Simulation summary

r²SCAN gives GaCuTi2 in P4/mmm, no. 123 a shear modulus μ of 65.6 GPa, a Young's modulus E of 169 GPa, a Poisson coefficient of 0.28, a mass density of 6.37 g/cm³, a bulk modulus of elasticity of 130 GPa and a universal elastic anisotropy index of 1.3.
HSE predicts that Li_Be in Be2Na4K2O5 in P4_2/mnm, no. 136 (remark: further charges may be stable) has a (0/−1) charge transition level above the VBM of 1.12 eV and a (0/−1) charge transition level below the CBM of 3.02 eV.